Calculated properties

r2SCAN+rVV10 predicts that Pd₃Te₈ [R-3] has a nearest-neighbour Pd–Te distance of 2.67 Å.
r²SCAN gives RuCa₃O₅ [Pmma] a formation energy of -2.50 eV atom⁻¹.
r2SCAN+rVV10 gives Fm-3m MgO(100) on Fm-3m Rh(100) (remark: an idealized interface; this method failed its lab check) an ion-clamped inverse interfacial capacitance Ci⁻¹ of -1.7 m²/F and an added EOT (electronic response only) of -0.6 Å.
r2SCAN+rVV10 gives HgNi₂AgSc₄ [R-3m] a near-Fermi-level density of states (DOS, window half-width ≈ 0.2 eV) of 0.661 states/eV per atom.
r²SCAN gives WPtSrO₆ [P312] an electron polaron coupling constant α of 4.62, a polaron binding energy E_pol (electron) of 242 meV, an αh of 3.28, a polaron binding energy Ep (holes) of 173 meV and a polaron mass for holes of 3.3 m₀.
r²SCAN predicts that Ge₂N₂O [Cmc2₁] (+0.8% (001) biaxial strain) has a maximum distance from Ge to its first-shell neighbors of 1.836 Å and a strain along the (001) plane normal of -0.161 %.
r2SCAN+rVV10 predicts that CsXeF₅ [Pnma] has a volume of 18.3 Å³ per atom.
r²SCAN predicts that CsH2PO3 [P21/c] has a formation energy of -1.75 eV atom⁻¹.
PBEsol+U predicts that IrLa₂SrO₆ [P2₁/c] has a highest polar LO phonon frequency of 631 1/cm.
r²SCAN gives Ti₂RhS₄ [C2/m] a wavelength of the dip in reflectivity of 480 nm and a reflectance at the dip of 32 %.
r²SCAN gives Ta₂ZrHfSi₂ [I4mm] an electric field gradient (EFG) Vzz at hafnium nuclei of -18.8 ×10²¹ V/m², an EFG asymmetry parameter η at the Hf site of 0.00, a magnitude of e²qQ/h at the Hf site of 1528 MHz, a frequency of the uppermost Hf NQR line of 328 MHz, an electric field gradient (EFG) Vzz at zirconium nuclei of -7.27 ×10²¹ V/m² and an EFG asymmetry parameter η at the Zr site of 0.00.
MACE-MPA-0 (machine-learned potential) gives IrScBaO₆ [P312] an elastic constant C44 of 27.09 GPa, a VRH Poisson's ratio of 0.346, a longitudinal sound speed in the polycrystalline material of 4.449 km/s, an isotropic aggregate VS of 2.156 km/s and a Debye temperature from elastic constants of 284.6 K.
r²SCAN gives InNi₃La₂Ge₄ [P-4m2] a volume of 18.4 Å³ per atom.
r2SCAN and r2SCAN+rVV10 gives Ba₂SiSe₄ [P2₁/m] a static dielectric constant of 12.9.
r²SCAN gives AgPt₁₂Mn₃ [P4/mmm] an average Bader volume of Mn of 9.5 Å³, an average Bader volume of Pt of 16.7 Å³ and an average Bader volume of Ag of 13.4 Å³.
HSE06 + spin-orbit coupling gives holes in KMgPO₄·H₂O [Pmn2₁] (remark: The holes are so heavy that they may hop rather than move in bands, which the calculation assumes) a 600 K Seebeck coefficient when doped to 1e+18 carriers per cubic centimeter of 917 μV/K, a 600 K Seebeck coefficient when doped to 1e+19 carriers per cubic centimeter of 719 μV/K, a 600 K Seebeck coefficient when doped to 1e+20 carriers per cubic centimeter of 520 μV/K and a 600 K Seebeck coefficient when doped to 1e+21 carriers per cubic centimeter of 322 μV/K.
r²SCAN gives L12 Pd₃La [Pm-3m] a B0 of 119 GPa.
r²SCAN gives Al₂Mg₂CaN₄ [Cm] a dominant Raman mode frequency of 203 1/cm, an area percentage of the strongest Raman peak of 20, a Raman efficiency of the strongest peak of 88 ×10⁻⁹ per cm per sr, a spectrally integrated Raman efficiency (all bands) of 440 ×10⁻⁹ per cm per sr and an average high-frequency dielectric constant ε∞ of 4.76.
r²SCAN gives Sn₂Nb₅Ta [P-4m2] an ωp of 3.30 eV, an rms band velocity at the Fermi level of 2.55 ×10⁵ m/s, a λ × ρ0 of 12.5 ×10⁻¹⁶ Ω m², a smallest principal plasma frequency of 3.29 eV, an ωp,max of 3.32 eV and a ρ0λ along the best axis of 11.9 ×10⁻¹⁶ Ω m².
r²SCAN predicts that Ga₃La₅ [I4/mcm] has an average Bader volume of La of 27.6 Å³ and an average Bader volume of Ga of 33.2 Å³.
r²SCAN predicts that Mg₂BaN₂ [I4/mmm] has a CBM effective mass of 0.68 m₀.
r²SCAN gives AlGa₄Au₃Y₂ [P-4m2] an ε2^inter(3 eV) of 15 and an ε2^inter(5 eV) of 7.0.
r²SCAN gives Al5As2PSe3 [Pmm2] (remark: without LO-TO splitting) a highest phonon wavenumber at q = 0 (without LO–TO splitting) of 445 1/cm.
r²SCAN gives Ca4GaBi [C2/c] a density of states at the Fermi energy including spin-orbit interaction of 0.18 per eV per atom.